Calculated properties

DFT (r2SCAN) predicts that Bi$_{2}$PdSe$_{4}$O$_{12}$ (space group P2$_{1}$/c, no. 14) has a 4p orbital population per Se atom (occupied states) of 2.1, a selenium 4p band centre (filled states only, valence band top at zero) of -5.31 eV, a 2p orbital population per O atom (occupied states) of 4.9 and an oxygen 2p band centre (filled states only, valence band top at zero) of -3.34 eV.
DFT (r2SCAN) gives Ag$_{2}$CoLa$_{3}$ (space group Cmmm, no. 65) a 4d orbital population per Ag atom (occupied states) of 9.8 and a band center ε_4d − E$_{F}$ of occupied Ag states of -5.01 eV.
DFT (r2SCAN) predicts that AlZn$_{3}$Y (space group I4mm, no. 107) has a 4d orbital population per Y atom (occupied states) of 2.5, a band center ε_4d − E$_{F}$ of occupied Y states of -1.91 eV, a 3d orbital population per Zn atom (occupied states) of 9.9, a band center ε_3d − E$_{F}$ of occupied Zn states of -7.49 eV, a 3p orbital population per Al atom (occupied states) of 3.2 and a band center ε_3p − E$_{F}$ of occupied Al states of -2.70 eV.
DFT (r2SCAN) predicts that InAgCa$_{2}$ (space group P4/mmm, no. 123) has a 4d orbital population per Ag atom (occupied states) of 9.9, a band center ε_4d − E$_{F}$ of occupied Ag states of -4.70 eV, a 5s orbital population per In atom (occupied states) of 1.6, a band center ε_5s − E$_{F}$ of occupied In states of -5.20 eV, a 5p orbital population per In atom (occupied states) of 3.1 and a band center ε_5p − E$_{F}$ of occupied In states of -1.29 eV.
DFT (r2SCAN) gives Sn$_{3}$NiCe (space group Cmmm, no. 65) a 5s orbital population per Sn atom (occupied states) of 1.4, a band center ε_5s − E$_{F}$ of occupied Sn states of -7.69 eV, a 5p orbital population per Sn atom (occupied states) of 2.7 and a band center ε_5p − E$_{F}$ of occupied Sn states of -2.99 eV.
DFT (r2SCAN) predicts that Al$_{5}$Zn (space group Amm2, no. 38) has a 3d orbital population per Zn atom (occupied states) of 9.9, a band center ε_3d − E$_{F}$ of occupied Zn states of -7.95 eV, a 3p orbital population per Al atom (occupied states) of 2.2 and a band center ε_3p − E$_{F}$ of occupied Al states of -4.57 eV.
DFT (r2SCAN) gives ScAcO$_{2}$S (space group P4mm, no. 99) a 3d orbital population per Sc atom (occupied states) of 1.2, a scandium 3d band centre (filled states only, valence band top at zero) of -2.37 eV, a 6d orbital population per Ac atom (occupied states) of 1.3, an actinium 6d band centre (filled states only, valence band top at zero) of -2.40 eV, a 5f orbital population per Ac atom (occupied states) of 0.5 and an actinium 5f band centre (filled states only, valence band top at zero) of -1.88 eV.
DFT (r2SCAN) gives SrCuAu4In2 (space group R-3m) a 5p orbital population per In atom (occupied states) of 2.5 and a band center ε_5p − E$_{F}$ of occupied In states of -3.33 eV.